Calculated properties

- Y2AlGe2 (P4/mbm): r²SCAN transmittance of daylight through a film 10 nm thick 17 %